Crystal; Symmetry; Theory; Result
Sr4IrSn8; Pmm2; r2SCAN meta-GGA; "mean Sr Bader volume 21.3 Å^3; mean Ir Bader volume 27.8 Å^3; mean Sn Bader volume 34.6 Å^3"
Y10Si6B; P-31m; r2SCAN meta-GGA; "mean Y Bader volume 17.2 Å^3; mean Si Bader volume 34.8 Å^3; mean B Bader volume 23.9 Å^3"
ZnInAlF6; Imma; r2SCAN meta-GGA; "mean Zn Bader volume 8.4 Å^3; mean In Bader volume 32.1 Å^3; mean Al Bader volume 3.0 Å^3; mean F Bader volume 13.9 Å^3"
Ca3ZnIn12; P4/mmm; r2SCAN meta-GGA; "mean Ca Bader volume 14.6 Å^3; mean Zn Bader volume 19.5 Å^3; mean In Bader volume 28.3 Å^3"
KEuMnO3; Cmcm; r2SCAN+U; "mean K Bader volume 21.8 Å^3; mean Eu Bader volume 16.6 Å^3; mean Mn Bader volume 11.5 Å^3; mean O Bader volume 18.8 Å^3"
La4YS4; I4/m; r2SCAN+rVV10; "mean La Bader volume 25.0 Å^3; mean Y Bader volume 28.9 Å^3; mean S Bader volume 27.7 Å^3"
CuFeCr4Se8; F-43m; r2SCAN meta-GGA; "mean Cu Bader volume 15.3 Å^3; mean Fe Bader volume 13.9 Å^3; mean Cr Bader volume 10.6 Å^3; mean Se Bader volume 26.7 Å^3"
FePd2; I4/mmm; r2SCAN meta-GGA; "mean Fe Bader volume 10.7 Å^3; mean Pd Bader volume 15.9 Å^3"
HP-CsB5O8; -; r2SCAN meta-GGA; "mean Cs Bader volume 34.5 Å^3; mean B Bader volume 1.4 Å^3; mean O Bader volume 14.9 Å^3"
Ba4O3F; Pm-3m; r2SCAN meta-GGA; "mean Ba Bader volume 25.8 Å^3; mean O Bader volume 17.3 Å^3; mean F Bader volume 13.9 Å^3"
La10Ga3Ge3; P-62m; r2SCAN meta-GGA; "mean La Bader volume 28.5 Å^3; mean Ga Bader volume 35.2 Å^3; mean Ge Bader volume 36.3 Å^3"
Pd8GaBi2; C2/m; r2SCAN meta-GGA; "mean Pd Bader volume 16.9 Å^3; mean Ga Bader volume 11.8 Å^3; mean Bi Bader volume 19.8 Å^3"
Sc3NiSi3; Pnma; r2SCAN meta-GGA; "mean Sc Bader volume 11.4 Å^3; mean Ni Bader volume 16.4 Å^3; mean Si Bader volume 21.7 Å^3"
Sc4PS3; Cmmm; r2SCAN meta-GGA; "mean Sc Bader volume 10.7 Å^3; mean P Bader volume 26.2 Å^3; mean S Bader volume 25.1 Å^3"
C8H10N4NiO6; P21/c; r2SCAN+rVV10; "mean Ni Bader volume 9.0 Å^3; mean C Bader volume 8.2 Å^3; mean O Bader volume 16.3 Å^3; mean N Bader volume 13.8 Å^3; mean H Bader volume 3.5 Å^3"
La2Pd5Pt5; Pmmm; r2SCAN meta-GGA; "mean La Bader volume 20.4 Å^3; mean Pd Bader volume 16.5 Å^3; mean Pt Bader volume 19.7 Å^3"